Q: What does r²SCAN give for Al3B2P3N2 [R3m]?
A: The unit cell volume (hexagonal axes) is 403.5 Å³, the number of atoms in the cell is 30 and the volume per atom is 13.45 Å³.

Task: estimate the r2SCAN+rVV10 result for CsMo3Te3 [P6_3/m, #176].
Answer: volume of the conventional unit cell 408.9 Å³, number of formula units Z 2 and volume per atom 29.21 Å³